Simulation summary

At the HSE06 level, a complex of an O-site vacancy and H in an interstitial position in Cu2O (Pn-3m) (remark: the host may rearrange around H_i(-1)) shows a pair binding energy for n-type limit, EF = Ec (positive means attraction) of 0.63 eV.